First-principles data

We ran AM05 on Mn2 O7 V2 (C2/m) and found that its unit cell volume (22 atoms) is 267.3 Å³. When Ni1 P1 (Cmc21) is calculated with r²SCAN, the unit cell volume is 293.5 Å³ and the number of formula units Z is 12. When Hf1 S3 Se5 Ti3 (P3m1) is calculated with rVV10, the unit cell volume is 267.3 Å³, the number of formula units Z is 1 and the volume per atom is 22.28 Å³. We ran HSE06 on LaPtSi (I41md) and found that its unit cell volume is 264.9 Å³ and its number of atoms in the cell is 12. When CuAu-type InGaAs2 is calculated with PET-OMat-S+D3(BJ) (machine-learned potential), the conventional cell volume is 102.8 Å³, the number of formula units Z is 1 and the volume per atom is 25.70 Å³. When Ag2 Co1 O2 (R-3m) is calculated with r2SCAN+U+rVV10, the volume of the unit cell (hexagonal axes) is 172.1 Å³ and the number of atoms in the cell is 15. We ran PBEsol on ordered Ga0.4Al0.6N (Imm2) and found that its conventional cell volume is 216.6 Å³ and its number of atoms in the cell is 20. When Cr3 N8 Th4 (I4/mmm) is calculated with PBEsol, the cell volume V is 378.6 Å³ and the number of formula units Z is 2. We ran r2SCAN+rVV10 on Ag1 Pa2 Rb2 Se6 (C2/m) and found that its unit cell volume (22 atoms) is 711.0 Å³. We ran r²SCAN on Ca4 Sn4 Sr3 (Immm) and found that its cell volume V is 762.7 Å³ and its number of atoms in the cell is 22. When Hf1 Mg1 O3 (P4mm) is calculated with MS2, the unit cell volume (Z = 1) is 67.40 Å³ and the volume per atom is 13.48 Å³. We ran r²SCAN on Al1 O6 Sc3 (Ia-3) and found that its unit cell volume is 885.6 Å³ and its number of formula units Z is 8. When Ge4 Pr2 Zn1 (Pnma) is calculated with r²SCAN, the conventional cell volume is 614.0 Å³ and the number of formula units Z is 4. When Ba3 Er2 P4 S16 (Pbcn) is calculated with HSE06, the unit cell volume (100 atoms) is 2539 Å³. We ran PET-OMAD-S (machine-learned potential) on H2 Li1 Ni1 (P4/mmm) and found that its conventional cell volume is 24.58 Å³, its number of formula units Z is 1 and its volume per atom is 6.146 Å³. When Ag2 Al2 Ba1 (I4/mmm) is calculated with MACE-MPA-0 (machine-learned potential), the unit cell volume is 242.0 Å³, the number of formula units Z is 2 and the volume per atom is 24.20 Å³. When ordered MgS0.5Te0.5 (Pmc21) is calculated with PET-OMat-S (machine-learned potential), the conventional cell volume (8 atoms) is 225.8 Å³. When InGa2AlO6 (Pna21) is calculated with HSEsol, the unit cell volume is 416.4 Å³ and the number of atoms in the cell is 40. When Cr1 O6 Sb1 Y1 (P-31c) is calculated with r2SCAN+U, the unit cell volume (Z = 2) is 219.6 Å³ and the volume per atom is 12.20 Å³. We ran PBEsol on Al1 O6 Y3 (R3) and found that its cell volume (hexagonal axes, 30 atoms) is 374.0 Å³. We ran PBEsol on Br6 Cs2 Ge1 Pb1 (P4/mmm) and found that its unit cell volume (20 atoms) is 735.9 Å³. We ran r2SCAN+U+rVV10 on H1 O5 Ti1 V1 (Cc) and found that its volume of the unit cell (32 atoms) is 390.7 Å³ and its volume per atom is 12.21 Å³. We ran r2SCAN+rVV10 on Cl2 H6 N2 (Pa-3) and found that its unit cell volume is 476.4 Å³, its number of formula units Z is 4 and its volume per atom is 11.91 Å³. We ran PBEsol on MgIn2SeS3 (P1) and found that its volume of the unit cell (7 atoms) is 179.0 Å³ and its volume per atom is 25.57 Å³. When Hf1 O8 Si2 Zr1 (I-4m2) is calculated with PBEsol, the unit cell volume is 260.1 Å³ and the number of formula units Z is 2. We ran PBEsol on Al1 Ga2 Sc12 Zn1 (Imm2) and found that its conventional cell volume (32 atoms) is 654.8 Å³. When CaCdF4 (R-3m) is calculated with LDA, the unit cell volume (hexagonal axes) is 223.6 Å³ and the number of atoms in the cell is 18. We ran r2SCAN+rVV10 on Cs4PtP2S8 (P-1) and found that its unit cell volume (15 atoms) is 450.6 Å³ and its volume per atom is 30.04 Å³. We ran PBEsol on Au2 Nb1 Zn3 (P4/mmm) and found that its conventional cell volume (Z = 1) is 92.48 Å³. We ran PBE on Ba2 Ir1 (I4/mcm) and found that its unit cell volume (Z = 4) is 415.7 Å³ and its volume per atom is 34.64 Å³. We ran r2SCAN+rVV10 on Mg3Hg3Se4Te2 (P3m1) and found that its volume of the unit cell is 354.1 Å³ and its number of atoms in the cell is 12. We ran PBE+D3 on P (Cmce) and found that its unit cell volume (8 atoms) is 155.8 Å³.